| Compound | Symmetry | Theory | Drift velocity of electrons in an electric field of 100 kV/cm [10⁷ cm/s] |
|---|---|---|---|
| tetragonal magnesium indium telluride | I-4 | ensemble Monte Carlo (on r2SCAN's valleys corrected by HSE06) | 0.46 |